DFT results

Compound & Space group & experiment & Method & Bulk modulus [GPa] \\
\hline
AsTeSe & C2/m & - & r²SCAN+rVV10 & 26 \\
K2H2S & C2/c & - & PBEsol+SOC & 20 \\
Ca3NiAg & P2_1/m & - & DFT (r2SCAN) & 34 \\
α-NiS & - & bulk modulus = 156 GPa (NiAs type, isothermal, powder XRD) & DFT (r2SCAN) & 112 \\
alpha-CdIn2Se4 & - & - & r²SCAN+rVV10 & 37 \\
CoAlCr4S8 & F-43m & - & DFT (r2SCAN) & 97 \\
Y3ScMg6 & P2_1/m & - & DFT (r2SCAN) & 44 \\
GdSn2 & Cmcm & - & DFT (r2SCAN) & 61 \\
Mo4TcSi3 & I4/mcm & - & DFT (r2SCAN) & 262 \\
CaAg2F6 & P-1 & - & r²SCAN+rVV10 & 71 \\
VCrCoPt & Pmmm & - & DFT (r2SCAN) & 142 \\
Sr2P2TeO9 & P-1 & - & DFT (r2SCAN) & 59 \\